Computed values

[DFT-r2SCAN] Li8Ti12B32Cl [R-3m]: net magnetic moment = 0.00 μB per formula unit
[DFT-r2SCAN] Bi4Hf3CsTe [P6/mmm]: magnetic moment = 0.00 μB per formula unit
[r²SCAN+rVV10] NpSc2Rb2Te6 [C2/m]: net moment = 0.00 μB/formula unit
[r²SCAN+rVV10] SnMgI4 [P2/c]: magnetic moment per formula unit = 0.00 μB